Computed values

TlCuO [P21/c] was studied in r²SCAN+U, where its Debye-averaged speed of sound equals 1.00 km s⁻¹, its highest acoustic velocity v_max over all propagation directions equals 2.50 km s⁻¹, its minimum acoustic velocity v_min over all propagation directions equals 0.53 km s⁻¹, its acoustic impedance Z (polycrystal) equals 17.2 MRayl and its Cahill minimum thermal conductivity κ_min at room temperature equals 0.30 W/(m·K).
LiNiVO4 [P4_322, No. 95] was studied in r²SCAN+U, where its Debye-averaged speed of sound equals 4.54 km s⁻¹, its highest acoustic velocity v_max over all propagation directions equals 7.40 km s⁻¹, its minimum acoustic velocity v_min over all propagation directions equals 3.84 km s⁻¹, its acoustic impedance Z (polycrystal) equals 31.7 MRayl and its Cahill minimum thermal conductivity κ_min at room temperature equals 1.44 W/(m·K).
Cs6ZnTl6Ge6 [R-3, No. 148] was studied in DFT-r2SCAN, where its Debye-averaged speed of sound equals 0.88 km s⁻¹, its highest acoustic velocity v_max over all propagation directions equals 1.94 km s⁻¹, its minimum acoustic velocity v_min over all propagation directions equals 0.53 km s⁻¹, its acoustic impedance Z (polycrystal) equals 8.8 MRayl and its Cahill minimum thermal conductivity κ_min at room temperature equals 0.16 W/(m·K).